The (11-20) surface of Sr3SSe2 (P-3m1) (6.5 Å film) was studied in hybrid DFT (HSE06), where its surface electron affinity equals 2.27 eV.
Within hybrid DFT (HSE06), the (10-14) surface of KErTe2 (R-3m) (ending in Te over KEr, from the bulk band edges) (remark: 4f levels left out) is found to have a surface electron affinity of 2.91 eV.
The (110) surface of Ag2BeGeS4 (I-4) (ending in half a plane of AgBe over S, from the bulk band edges) was studied in DFT (r2SCAN), where its surface electron affinity equals 4.01 eV.
the C₂₀H₂₆MnN₄O₁₂S₂(011) surface (P-1) (top layer H, then H₂O and 2 O, from the bulk band edges) was studied in r2SCAN+rVV10, where its surface electron affinity equals 4.09 eV.
the B3 S10 Tl3(101) surface (P-1) (top layer Tl, then 2 Tl, from the bulk band edges) was studied in DFT (r2SCAN), where its surface electron affinity equals 2.99 eV.
Within DFT (r2SCAN), the ordered AgCd₀.₅Zn₁.₅GaS₄(010) surface (P1) (top layer AgS, then GaS, from the bulk band edges) is found to have a surface electron affinity of 4.30 eV.
the Cd2 S2 Te1 Zn1(010) surface (Imm2) (8.4 Å film) was studied in DFT (r2SCAN), where its surface electron affinity equals 4.01 eV.
Within hybrid DFT (HSE06), the (001) surface of CuInSiTe4 (I-4) (ending in 2 Te over CuIn, from the bulk band edges) is found to have a surface electron affinity of 3.70 eV.
Within DFT (r2SCAN), the (111) facet of tristrontium tungstate (Sr₃WO₆) (C2/m) (top layer O, then O and O, from the bulk band edges) is found to have a surface electron affinity of 2.29 eV.
the Mg1 Pb1 Se2(11-20) surface (R3m) (6.0 Å film) was studied in mBEEF, where its surface electron affinity equals 3.38 eV.
Within DFT (r2SCAN), the Cl5 Fr2 O1 Ta1(100) surface (I4mm) (14.2 Å film) is found to have a surface electron affinity of 3.92 eV.